BiSbO4 (P21/c, monoclinic) by DFT (PBEsol) → unit cell volume 354.3 Å³, number of atoms in the cell 24
MgAu2F8 (C2/m, monoclinic) by r²SCAN+rVV10 → unit cell volume (22 atoms) 295.2 Å³
CdCu3O4 (P3m1, trigonal) by AM05 → unit cell volume 98.31 Å³, number of atoms in the cell 8
Lu4CS2 (Cmmm, orthorhombic) by SevenNet-l3i5 (machine-learned potential) → unit cell volume 299.2 Å³, number of formula units Z 2
CaNi5Ge2 (Immm, orthorhombic) by DFT (r2SCAN) → unit cell volume (16 atoms) 222.1 Å³, volume per atom 13.88 Å³
TaPtSi (P-62m) by DFT (r2SCAN) → unit cell volume 136.2 Å³, number of formula units Z 3
In2GaAsSb2 (Imm2, orthorhombic) by RPBE → unit cell volume (12 atoms) 402.1 Å³, volume per atom 33.51 Å³
Gd4Mg3Co2 (P2/m, monoclinic) by DFT (r2SCAN) → unit cell volume (9 atoms) 222.8 Å³, volume per atom 24.75 Å³
Ag2Ga2TeS3 (C2, monoclinic) by r²SCAN+rVV10 → unit cell volume 371.0 Å³, number of atoms in the cell 16
Y2Ni5Zn12 (R-3m, rhombohedral) by DFT (r2SCAN) → unit cell volume (hexagonal axes, 57 atoms) 818.5 Å³, volume per atom 14.36 Å³
In4BP4As (Imm2, orthorhombic) by DFT (LDA) → unit cell volume (20 atoms) 445.3 Å³, volume per atom 22.26 Å³
Ag6N2O6SeS (R3, rhombohedral) by DFT (r2SCAN) → unit cell volume (hexagonal axes) 697.6 Å³, number of formula units Z 3